Simulation summary

r2SCAN+rVV10 gives InSbSiSe5 (P3m1) a conventional cell volume (Z = 1) of 219.3 Å³.
HSE06 gives Cs3AgTe (P63/m, hexagonal) a unit cell volume (10 atoms) of 505.1 Å³.
LDA gives IrCo (R-3m, rhombohedral) (remark: not the ground state) a unit cell volume (hexagonal axes, 6 atoms) of 72.39 Å³.
r2SCAN gives NaPd4Si4 (I422, tetragonal) a unit cell volume (Z = 2) of 314.1 Å³.
MACE-MPA-0 (machine-learned potential) predicts that calcium fluoride (CaF2) (Fm-3m, cubic) has a cell volume of 169.4 Å³ and a number of atoms in the cell of 12.
r2SCAN predicts that ZrCu3S4 (P-43m) has a unit cell volume (8 atoms) of 170.6 Å³.
PBEsol predicts that C54 NbSi2 (Fddd) has a unit cell volume of 346.3 Å³, a number of atoms in the cell of 24 and a volume per atom of 14.43 Å³.
BLYP gives rock salt indium nitride (Fm-3m, cubic) a unit cell volume (8 atoms) of 111.7 Å³.
PBE predicts that In3TaS4 (I-43m, cubic) has a volume of the conventional unit cell (16 atoms) of 459.4 Å³.
r2SCAN predicts that wulfenite (PbMoO4) (I41/a) has a volume of the conventional unit cell of 359.0 Å³, a number of formula units Z of 4 and a volume per atom of 14.96 Å³.
PET-OMat-S (machine-learned potential) gives SrZrF6 (Fm-3m) a unit cell volume of 711.8 Å³ and a number of formula units Z of 4.
r2SCAN predicts that Hf2ZrTiO8 (C222, orthorhombic) has a volume of the unit cell of 320.8 Å³ and a number of formula units Z of 2.
SevenNet-0 (machine-learned potential) gives PdSe2 (Pa-3) a unit cell volume of 243.3 Å³ and a number of atoms in the cell of 12.
r2SCAN predicts that BaMgMnO4 (I4mm, tetragonal) has a unit-cell volume of 188.4 Å³, a number of formula units Z of 2 and a volume per atom of 13.46 Å³.
vdW-DF-cx gives Rb2CsIrO6 (Fm-3m) a cell volume of 804.0 Å³ and a number of atoms in the cell of 40.
PBEsol gives HfTaNbWSi2 (Cm) a conventional cell volume of 191.5 Å³ and a number of formula units Z of 2.
LDA gives CuAgRhI6 (R3) a volume of the unit cell (hexagonal axes) of 762.3 Å³, a number of formula units Z of 3 and a volume per atom of 28.23 Å³.
rev-vdW-DF2 gives ZrWS3Se (Pm, monoclinic) a unit-cell volume of 120.9 Å³, a number of formula units Z of 1 and a volume per atom of 20.16 Å³.
GAM predicts that potassium nitrite (KNO2) (Imm2, orthorhombic) has a conventional cell volume (8 atoms) of 151.2 Å³.
PET-OMat-S (machine-learned potential) predicts that FeNi3B2 (Fmm2) (remark: not the ground state) has a cell volume (Z = 4) of 211.4 Å³.
r2SCAN+D4 predicts that CdI2-type magnesium iodide has a unit cell volume (3 atoms) of 104.4 Å³ and a volume per atom of 34.79 Å³.
r2SCAN gives protactinium diphosphide (PaP2) (C2/m, monoclinic) a unit cell volume of 256.9 Å³, a number of formula units Z of 4 and a volume per atom of 21.41 Å³.
r2SCAN predicts that Sc6CSe3 (P21/c) has a conventional cell volume (20 atoms) of 383.2 Å³.
r2SCAN+rVV10 predicts that Na2MoO2F4·H2O (P212121, orthorhombic) has a volume of the unit cell (48 atoms) of 562.6 Å³.